DFT results

* Ga5PAs4 in I-4m2, +1.6% biaxial strain in the (001) plane, other dimensions held: DFT (r2SCAN) (remark: without LO-TO splitting) highest Γ-point phonon frequency 344 cm⁻¹